- C2InSnZr4 (space group P-6m2): DFT-r2SCAN density of states at the Fermi energy including spin-orbit interaction 0.33 per eV per atom
- Fe3IrRh (space group Cmcm): DFT-r2SCAN density of states at the Fermi energy including spin-orbit interaction 0.68 per eV per atom, cohesive energy with SOC 5.27 eV per atom
- BiScSr (space group I4/mmm): r²SCAN+rVV10 density of states at the Fermi energy including spin-orbit interaction 0.66 per eV per atom
- MoPt4 (space group I4/m): DFT-r2SCAN density of states at the Fermi energy including spin-orbit interaction 0.79 per eV per atom
- Ti3PtN (space group Imma): DFT-r2SCAN density of states at the Fermi energy including spin-orbit interaction 0.56 per eV per atom, cohesive energy with SOC 6.14 eV per atom
- AgCaPdSn (space group F-43m): DFT-r2SCAN density of states at the Fermi energy including spin-orbit interaction 0.39 per eV per atom
- ordered LaIr2Ge1.5Si0.5 (space group P-4m2): DFT-r2SCAN density of states at the Fermi energy including spin-orbit interaction 0.51 per eV per atom
- IrRhSi2Sr (space group I-4m2): DFT-r2SCAN density of states at the Fermi energy including spin-orbit interaction 0.24 per eV per atom
- BiLa3O2 (space group I4/mmm): DFT-r2SCAN density of states at the Fermi energy including spin-orbit interaction 0.63 per eV per atom
- Ti12SnSb3 (space group Pmmm): DFT-r2SCAN density of states at the Fermi energy including spin-orbit interaction 0.85 per eV per atom
- Cu4Hf3Si6 (space group I4/mmm): DFT-r2SCAN density of states at the Fermi energy including spin-orbit interaction 0.21 per eV per atom, cohesive energy with SOC 5.19 eV per atom
- C2HfZr2 (space group Immm): DFT-r2SCAN density of states at the Fermi energy including spin-orbit interaction 0.44 per eV per atom, cohesive energy with SOC 7.32 eV per atom
- Au4Sr3Zn2 (space group C2/m): DFT-r2SCAN density of states at the Fermi energy including spin-orbit interaction 0.47 per eV per atom
- BaIr2O6 (space group R3): DFT-r2SCAN density of states at the Fermi energy including spin-orbit interaction 0.44 per eV per atom
- CrCu2Rb2Te4 (space group C2/m): r²SCAN+rVV10 density of states at the Fermi energy including spin-orbit interaction 0.29 per eV per atom
- Eu2Ga3Ir (space group P63/mmc): DFT-r2SCAN density of states at the Fermi energy including spin-orbit interaction 0.99 per eV per atom
- V2RhIr (space group Amm2): DFT-r2SCAN density of states at the Fermi energy including spin-orbit interaction 0.40 per eV per atom, cohesive energy with SOC 5.76 eV per atom
- MgRu2Ta (space group Fm-3m): DFT-r2SCAN density of states at the Fermi energy including spin-orbit interaction 0.71 per eV per atom, cohesive energy with SOC 5.75 eV per atom
- ordered Mg0.25Zn0.75Au (space group P4/mmm): DFT-r2SCAN density of states at the Fermi energy including spin-orbit interaction 0.25 per eV per atom
- ordered W0.5Mo0.5Rh3 (space group P-6m2): DFT-r2SCAN density of states at the Fermi energy including spin-orbit interaction 0.81 per eV per atom
- In5Mg4Sn2 (space group P2/m): DFT-r2SCAN density of states at the Fermi energy including spin-orbit interaction 0.37 per eV per atom
- CaBe2Ge2-type Ir2Si2Y: DFT-r2SCAN density of states at the Fermi energy including spin-orbit interaction 0.46 per eV per atom, cohesive energy with SOC 6.37 eV per atom
- IrRbRhSb2 (space group I-4m2): r²SCAN+rVV10 density of states at the Fermi energy including spin-orbit interaction 0.30 per eV per atom
- Bi6Ca5Sr (space group P2/m): r²SCAN+rVV10 density of states at the Fermi energy including spin-orbit interaction 0.29 per eV per atom